Simulation summary

Compound; Space group; System; Method; Remark; Result
La6Ag5Zn; Immm; -; r²SCAN; -; "E_hull 9 meV/atom; energy of cohesion 3.55 eV atom⁻¹; density of states at the Fermi energy 0.81 per eV per atom; bare electronic specific heat coefficient γ 22.9 mJ/(mol K²); mass density 7.21 g/cm³"
tetragonal ZrTaNbN; P4/nmm; -; PBEsol+DMFT; -; Sommerfeld coefficient 5.156 mJ/(mol K²)
tetragonal NbRu3Ga2; P4/mmm; -; r²SCAN; -; "E_hull 78 meV/atom; energy of cohesion 5.60 eV atom⁻¹; density of states at the Fermi energy 0.31 per eV per atom; bare electronic specific heat coefficient γ 4.44 mJ/(mol K²); mass density 10.35 g/cm³"
GaBAsSb; Pmm2; -; r²SCAN; -; "lowest Γ-point phonon frequency excluding acoustic modes (imaginary reported as negative) 75.98 1/cm; direction-averaged CLTE at 300 K 6.644 10⁻⁶/K; heat-capacity-weighted average of the mode Grüneisen parameters at 300 K 0.934; CP(T = 300 K) 86.80 J/(mol K); S_298.15 108.20 J/(mol K)"
tetragonal Sm4Co3Ga16; P4/mmm; -; PBEsol+DMFT at 600 K with a fixed double counting; 4f levels left out; "magnetic-ion character at the poorer band edge in DMFT, set to 0 if gapless or if a wide band determines the gap 0.00 %; electronic heat capacity coefficient by DMFT 11.06 mJ/(mol K²)"
Ni8SbP2; C2/m; -; r²SCAN; -; "E_hull 32 meV/atom; energy of cohesion 4.56 eV atom⁻¹; density of states at the Fermi energy 0.45 per eV per atom; bare electronic specific heat coefficient γ 11.8 mJ/(mol K²); mass density 8.35 g/cm³; E_form (SOC) -0.331 eV atom⁻¹"
cubic triiron aluminide (Fe3Al); Pm-3n; -; PBEsol+DMFT; -; Sommerfeld coefficient 86.12 mJ/(mol K²)
tetragonal WRu3Si2(110) surface; P4/mmm; 8.1 Å thin film; PBEsol+DMFT; -; Sommerfeld coefficient 7.362 mJ/(mol K²)
antiperovskite Y3InC; -; -; r²SCAN; -; "lattice vibrational entropy at 50 K 19.5 J/(mol K); lattice vibrational entropy at 100 K 61.0 J/(mol K); lattice vibrational entropy at 200 K 124.5 J/(mol K); lattice vibrational entropy at 298 K 168.5 J/(mol K); lattice vibrational entropy at 600 K 251.5 J/(mol K); lattice vibrational entropy at 1000 K 314.0 J/(mol K)"
amorphous NbTiAlSiOx (Nb:Ti:Al:Si = 62:20:11:7); -; -; r2SCAN+rVV10; a learned potential made the glass; "phonon contribution to the entropy at 300 K 2.16 k_B per atom; zero-point energy 76.3 meV/atom"
tetragonal AgFeP; P4/nmm; at 1.5 GPa; PBEsol+DMFT; -; Sommerfeld coefficient 2.658 mJ/(mol K²)
tetragonal ScMgPdPt; P4mm; -; r²SCAN; -; "E_hull 28 meV/atom; energy of cohesion 4.87 eV atom⁻¹; density of states at the Fermi energy 0.44 per eV per atom; bare electronic specific heat coefficient γ 4.12 mJ/(mol K²); mass density 9.17 g/cm³; E_form (SOC) -0.972 eV atom⁻¹"
tetragonal ZrPd5Si; P4/mmm; -; r²SCAN; -; "E_hull 0.0 meV/atom; energy of cohesion 5.20 eV atom⁻¹; density of states at the Fermi energy 0.25 per eV per atom; bare electronic specific heat coefficient γ 4.06 mJ/(mol K²); mass density 9.86 g/cm³"
tetragonal ZrCuAs2; P4/nmm; -; r²SCAN; -; "E_hull 44 meV/atom; energy of cohesion 4.51 eV atom⁻¹; density of states at the Fermi energy 0.44 per eV per atom; bare electronic specific heat coefficient γ 4.12 mJ/(mol K²); mass density 7.46 g/cm³"
orthorhombic TaMoB2; Amm2; -; a learned potential, quasi-harmonic to first order, at constant pressure, without any electrons' part, on a structure that the potential relaxed and DFT didn't; -; constant-pressure heat capacity at 300 K from a machine-learning potential 74.8 J/(mol K)
rhombohedral Mn3PSe8; R-3m; -; r2SCAN+rVV10; -; "lattice vibrational entropy at 50 K 37 J/(mol K); lattice vibrational entropy at 100 K 126 J/(mol K); lattice vibrational entropy at 200 K 281 J/(mol K); lattice vibrational entropy at 298 K 389 J/(mol K); lattice vibrational entropy at 600 K 590 J/(mol K); lattice vibrational entropy at 1000 K 742 J/(mol K)"